When a neutral vacancy on the Pd sublattice in Sr2Pd3Ge [R-3m, rhombohedral] (24-atom cell) is calculated with PBEsol, the density of electronic states g(E) within roughly 0.4 eV on either side of the Fermi level is 0.429 states/eV per atom.
We ran r2SCAN on Mg6CuAg [I4/mmm, tetragonal] and found that its formation energy per atom is -0.06 eV atom⁻¹.
When Ba6AlSb2 [P-62m, hexagonal] is calculated with r²SCAN+rVV10, the avg. Bader vol. (Ba) is 34.9 Å³, the avg. Bader vol. (Al) is 57.6 Å³ and the avg. Bader vol. (Sb) is 57.5 Å³.
We ran r²SCAN with HSE06 band edges on an Al substitutional on Si in β-trisilicon tetranitride (in the growth that favours it most) and found that its formation energy (E_F = E_g/2) is -0.02 eV.
We ran r2SCAN on TaNbVW [F-43m, cubic] and found that its imaginary part of the interband dielectric function at 3 eV is 20 and its imaginary part of the interband dielectric function at 5 eV is 15.
When Li substituting for Ga (11-fold site) in TiIrGa5 [P4/mmm] (1 in 20) is calculated with PBEsol+DMFT, the largest long-lived d-shell local moment in the paramagnetic state is 0.120 μ_B and the largest instantaneous d-shell magnetic moment is 1.655 μ_B.
When a Ta substitutional on Hf in HfTiCu [P4/mmm, tetragonal] (1 in 8) is calculated with r2SCAN, the density of electronic states g(E) within roughly 0.4 eV on either side of the Fermi level is 0.684 states/eV per atom.
When negative charge carriers (e⁻) in NdSF [P4/nmm, tetragonal] is calculated with r²SCAN with spin–orbit coupling, the (PF/τ)_max (300 K) is 3.1 ×10¹⁰ W/(m K² s), the (PF/τ)_max (600 K) is 8.7 ×10¹⁰ W/(m K² s) and the (PF/τ)_max (900 K) is 16 ×10¹⁰ W/(m K² s).
When a C substitutional on O in KScO2 [R-3m, rhombohedral] (in the growth that favours it most) is calculated with r²SCAN with HSE06 band edges (remark: further charges may be stable), the formation energy (E_F = E_g/2) is 4.50 eV.
When BiSc3(BO3)4 [R32, rhombohedral] is calculated with r2SCAN, the hole effective mass m_h* in the (001) plane is 3.0 m_e and the hole effective mass along the c axis is 9.7 m_e.
We ran r²SCAN+rVV10 on the (110) face of PbSc2Te4 [I41/amd, tetragonal] and found that its surface energy per unit area is 0.41 J/m^2.
We ran HLE17 on the (11-20) surface of Al4N2PAs [P3m1] (8.8 Å film) and found that its calculated band gap is 1.68 eV.